Computed values

- 1T-NbS2: LDA density of states within about 0.2 eV of the Fermi level 0.611 states/eV per atom, mean Fermi velocity 4.417 10⁵ m/s
- C10H8CdClN3O2 (space group P-1, triclinic): r2SCAN+rVV10 mean Bader charge (Cd) 1.28 e, mean Bader charge (C) 0.40 e, mean Bader charge (O) -1.26 e, mean Bader charge (N) -0.98 e, mean Bader charge (H) 0.11 e, mean Bader charge (Cl) -0.67 e
- Be2Ge2As3P (space group C2, monoclinic): r2SCAN + SOC (remark: The undoped crystal's own electrons and holes change the coefficient by 10 μV/K or more up to 10¹⁸ per cm³ at 900 K, and the second set's often at heavier doping and lower temperature too. Those values hang on the gap, and on giving electrons and holes the same relaxation time. r2SCAN usually makes a gap too narrow. HSE06 gives these bands a gap of 1.24 eV) undoped Seebeck coefficient with scattering by density of states (600 K) 87 μV/K, undoped Seebeck coefficient with scattering by density of states (900 K) 31 μV/K
- Zr3O3N2 (space group Cm, monoclinic): r2SCAN elastic constant (C46) -0.3 GPa